Simulation summary

formula  space group  functional  result
trigonal AlMoSbO6  P-31c, trigonal  r²SCAN  Al 3p electron count per atom (filled states) 0.6; normalized first moment of the occupied Al 3p projected density of states about the VBM -5.88 eV; Mo 4d electron count per atom (filled states) 3.8; normalized first moment of the occupied Mo 4d projected density of states about the VBM -3.53 eV; Sb 5s electron count per atom (filled states) 0.7; normalized first moment of the occupied Sb 5s projected density of states about the VBM -9.82 eV
Ba3ZnAl4  Pmmn  r²SCAN  Ba 5p electron count per atom (filled states) 6.0; centroid of the occupied Ba 5p PDOS (EF = 0) -14.14 eV; Zn 3d electron count per atom (filled states) 10; centroid of the occupied Zn 3d PDOS (EF = 0) -7.41 eV; Al 3p electron count per atom (filled states) 2.8; centroid of the occupied Al 3p PDOS (EF = 0) -1.92 eV
hexagonal Ti4GeC2S  P-6m2, hexagonal  r²SCAN  C 2p electron count per atom (filled states) 3.4; centroid of the occupied C 2p PDOS (EF = 0) -3.70 eV; S 3p electron count per atom (filled states) 4.6; centroid of the occupied S 3p PDOS (EF = 0) -5.27 eV
MnPt3O6  Cmmm  r2SCAN+U  Mn 3d electron count per atom (filled states) 5.1; normalized first moment of the occupied Mn 3d projected density of states about the VBM -3.34 eV; Pt 5d electron count per atom (filled states) 7.9; normalized first moment of the occupied Pt 5d projected density of states about the VBM -4.14 eV; O 2p electron count per atom (filled states) 4.9; normalized first moment of the occupied O 2p projected density of states about the VBM -5.46 eV
monoclinic C5H7ClNO4PZn  P21/c, monoclinic  r2SCAN+rVV10  Cl 3p electron count per atom (filled states) 5.7; normalized first moment of the occupied Cl 3p projected density of states about the VBM -0.56 eV
cubic Sr6Sn2NF  Fm-3m, cubic  r2SCAN+rVV10  Sn 5s electron count per atom (filled states) 1.7; normalized first moment of the occupied Sn 5s projected density of states about the VBM -6.72 eV; Sn 5p electron count per atom (filled states) 4.4; normalized first moment of the occupied Sn 5p projected density of states about the VBM -1.33 eV; N 2p electron count per atom (filled states) 4.9; normalized first moment of the occupied N 2p projected density of states about the VBM -2.51 eV
tetragonal K2NaPO4  I-4, tetragonal  r²SCAN  K 3p electron count per atom (filled states) 6.0; normalized first moment of the occupied K 3p projected density of states about the VBM -12.12 eV; P 3p electron count per atom (filled states) 1.1; normalized first moment of the occupied P 3p projected density of states about the VBM -4.26 eV; O 2p electron count per atom (filled states) 5.2; normalized first moment of the occupied O 2p projected density of states about the VBM -1.95 eV
monoclinic La3Au4Al2  C2/m, monoclinic  r²SCAN  La 5d electron count per atom (filled states) 2.2; centroid of the occupied La 5d PDOS (EF = 0) -2.50 eV; La 4f electron count per atom (filled states) 0.2; centroid of the occupied La 4f PDOS (EF = 0) -2.02 eV; Au 5d electron count per atom (filled states) 9.5; centroid of the occupied Au 5d PDOS (EF = 0) -5.08 eV
orthorhombic Y4MnSn8  Pmm2, orthorhombic  r²SCAN  Sn 5p electron count per atom (filled states) 2.8; centroid of the occupied Sn 5p PDOS (EF = 0) -2.76 eV
Mg2GaO2(BO3)  Pbam  r²SCAN  O 2p electron count per atom (filled states) 5.2; normalized first moment of the occupied O 2p projected density of states about the VBM -2.31 eV
orthorhombic LaYRh2In4  Amm2, orthorhombic  r²SCAN  La 5d electron count per atom (filled states) 2.2; centroid of the occupied La 5d PDOS (EF = 0) -2.66 eV; La 4f electron count per atom (filled states) 0.2; centroid of the occupied La 4f PDOS (EF = 0) -1.76 eV; Y 4d electron count per atom (filled states) 1.9; centroid of the occupied Y 4d PDOS (EF = 0) -2.50 eV
tetragonal YFe4As2  P42/mnm, tetragonal  r²SCAN  As 4p electron count per atom (filled states) 4.0; centroid of the occupied As 4p PDOS (EF = 0) -4.56 eV
triclinic C24H20N4O4  P-1, triclinic  r2SCAN+rVV10  N 2p electron count per atom (filled states) 3.4; normalized first moment of the occupied N 2p projected density of states about the VBM -6.23 eV
hexagonal LaY2Si6  P6/mmm, hexagonal  r²SCAN  La 5d electron count per atom (filled states) 2.4; centroid of the occupied La 5d PDOS (EF = 0) -3.01 eV; La 4f electron count per atom (filled states) 0.2; centroid of the occupied La 4f PDOS (EF = 0) -1.34 eV; Y 4d electron count per atom (filled states) 2.2; centroid of the occupied Y 4d PDOS (EF = 0) -2.77 eV
BaCaRh2Ge2  P4mm  r2SCAN+rVV10  Ge 4p electron count per atom (filled states) 3.2; centroid of the occupied Ge 4p PDOS (EF = 0) -3.06 eV
orthorhombic La2Pt2Cu  Immm, orthorhombic  r²SCAN  La 5d electron count per atom (filled states) 2.2; centroid of the occupied La 5d PDOS (EF = 0) -2.68 eV; La 4f electron count per atom (filled states) 0.2; centroid of the occupied La 4f PDOS (EF = 0) -2.53 eV; Pt 5d electron count per atom (filled states) 8.9; centroid of the occupied Pt 5d PDOS (EF = 0) -3.58 eV
triclinic La10Os2Br15  P-1, triclinic  r2SCAN+rVV10  La 5d electron count per atom (filled states) 1.9; normalized first moment of the occupied La 5d projected density of states about the VBM -3.24 eV; La 4f electron count per atom (filled states) 0.2; normalized first moment of the occupied La 4f projected density of states about the VBM -2.86 eV; Os 5d electron count per atom (filled states) 6.9; normalized first moment of the occupied Os 5d projected density of states about the VBM -2.40 eV
AmSe2At2  P-1  r2SCAN+rVV10  Am 6d electron count per atom (filled states) 2.1; Am 5f electron count per atom (filled states) 6.5; centroid of the occupied Am 5f PDOS (EF = 0) -0.84 eV; Se 4p electron count per atom (filled states) 4.1; centroid of the occupied Se 4p PDOS (EF = 0) -2.76 eV; At 6p electron count per atom (filled states) 5.1
rhombohedral Ba7Zr(BO3)6  R-3, rhombohedral  r²SCAN  O 2p electron count per atom (filled states) 5.1; normalized first moment of the occupied O 2p projected density of states about the VBM -2.34 eV
tetragonal YSc5Pd4  P4/mmm, tetragonal  r²SCAN  Y 4d electron count per atom (filled states) 2.3; centroid of the occupied Y 4d PDOS (EF = 0) -0.93 eV; Sc 3d electron count per atom (filled states) 1.7; centroid of the occupied Sc 3d PDOS (EF = 0) -2.09 eV; Pd 4d electron count per atom (filled states) 9.3; centroid of the occupied Pd 4d PDOS (EF = 0) -3.68 eV
trigonal Pd3Pt6Ag  P-3m1, trigonal  r²SCAN  Pd 4d electron count per atom (filled states) 9.2; centroid of the occupied Pd 4d PDOS (EF = 0) -2.65 eV; Pt 5d electron count per atom (filled states) 8.9; centroid of the occupied Pt 5d PDOS (EF = 0) -3.22 eV; Ag 4d electron count per atom (filled states) 9.8; centroid of the occupied Ag 4d PDOS (EF = 0) -4.46 eV
tetragonal Mg5PdGa4  P4/mmm, tetragonal  r²SCAN  Pd 4d electron count per atom (filled states) 9.6; centroid of the occupied Pd 4d PDOS (EF = 0) -3.33 eV; Ga 4s electron count per atom (filled states) 1.6; centroid of the occupied Ga 4s PDOS (EF = 0) -6.00 eV; Ga 4p electron count per atom (filled states) 2.8; centroid of the occupied Ga 4p PDOS (EF = 0) -3.05 eV
monoclinic CsCu3Zn2V2O10Cl  C2, monoclinic  r2SCAN+U  V 3d electron count per atom (filled states) 2.9; normalized first moment of the occupied V 3d projected density of states about the VBM -4.12 eV; O 2p electron count per atom (filled states) 5.0; normalized first moment of the occupied O 2p projected density of states about the VBM -3.35 eV; Cl 3p electron count per atom (filled states) 5.7; normalized first moment of the occupied Cl 3p projected density of states about the VBM -0.97 eV
Li3LaY2Se6  C2/m  r²SCAN  La 5d electron count per atom (filled states) 1.8; La 4f electron count per atom (filled states) 0.2; normalized first moment of the occupied La 4f projected density of states about the VBM -1.10 eV; Y 4d electron count per atom (filled states) 1.8; Se 4p electron count per atom (filled states) 4.9; normalized first moment of the occupied Se 4p projected density of states about the VBM -1.71 eV